DFT results

## O<sub>4</sub>TmV (I4<sub>1</sub>/a)
r2SCAN meta-GGA results
elastic constant (C11): 284 GPa
elastic constant (C12): 137 GPa
elastic constant (C13): 109 GPa
elastic constant (C33): 243 GPa
elastic constant (C44): 64.0 GPa
elastic constant (C66): 76.8 GPa

## NbFeGe (P4/nmm)
r2SCAN meta-GGA results
interband ε2 (3 eV): 16
interband ε2 (5 eV): 8.5